Computed values

Crystal  Symmetry  System  experiment  Theory  B_0 [GPa]
C4NbTa3  Pm-3m  -  -  PET-MAD-S 1.6 (machine-learned potential)  252
fcc Cu  -  -  bulk modulus = 140 GPa (cold-drawn)  PBEsol  169
zinc-blende GaAs  F-43m  -3% biaxial strain in the (001) plane  unstrained GaAs (F-43m): bulk modulus = 75.3 GPa (293 K)  PBEsol  81
Ag2AuIn  P3m1  -  -  PBEsol  105
L10 IrTi  -  -  -  PBE  228
Al2BeRh3  P-3m1  -  -  PBEsol  216
NaPd3Si2  Imma  -  -  PBEsol  123
HfN4NbV2  P-6m2  -  -  r2SCAN  310
N3PSi  Cc  -  -  r2SCAN  148
GeSi3  P3m1  -1.5% uniaxial strain along [0001]  -  PBEsol  92
BeGeNb  Pnma  -  -  r2SCAN  164
LiLa  P4/mmm  -  -  PBEsol  25